First-principles data

Calculations on cobalt titanate (CoTiO₃) [R-3] with r²SCAN+DMFT at 600 K yield a smaller of the magnetic-ion shares of the valence and conduction band edge states in DMFT, taken as 0 when no gap exists or a wide band sets it of 19 %.
Calculations on D019 Co₃Pt [P6₃/mmc] with r²SCAN+DMFT at 600 K with a fixed double counting yield a smaller of the magnetic-ion shares of the valence and conduction band edge states in DMFT, taken as 0 when no gap exists or a wide band sets it of 0.00 % and a mean persistent Co moment (DMFT) of 0.84 Bohr magnetons.
With PBEsol+DMFT at 600 K with a fixed double counting, we obtain for Fe₂ReAl [P4/mmm] a smaller of the magnetic-ion shares of the valence and conduction band edge states in DMFT, taken as 0 when no gap exists or a wide band sets it of 0.00 %.
With PBEsol+DMFT at 600 K, we obtain for ZrMo₃N₄ [Pm-3m] a smaller of the magnetic-ion shares of the valence and conduction band edge states in DMFT, taken as 0 when no gap exists or a wide band sets it of 0.00 %.
Calculations on La₂MnCo₁₇Ge₄Si₄ [Fmmm] (double counting: fixed, bands: pbesol, kelvin: 600) with PBEsol+DMFT at 600 K with a fixed double counting yield a smaller of the magnetic-ion shares of the valence and conduction band edge states in DMFT, taken as 0 when no gap exists or a wide band sets it of 0.00 %.
Calculations on Fe₂OsAl [Imma] (double counting: fixed, kelvin: 600) with r²SCAN+DMFT at 600 K with a fixed double counting yield a smaller of the magnetic-ion shares of the valence and conduction band edge states in DMFT, taken as 0 when no gap exists or a wide band sets it of 0.00 %.
With r²SCAN+DMFT at 600 K with a fixed double counting, we obtain for ScTi₄Mn₂ [I4/mmm] (double counting: fixed, bands: r2scan, kelvin: 600) a smaller of the magnetic-ion shares of the valence and conduction band edge states in DMFT, taken as 0 when no gap exists or a wide band sets it of 0.00 %.
Calculations on ScZr4Ti3Fe16 [R3m] with r²SCAN+DMFT at 600 K with a fixed double counting yield a smaller of the magnetic-ion shares of the valence and conduction band edge states in DMFT, taken as 0 when no gap exists or a wide band sets it of 0.00 %.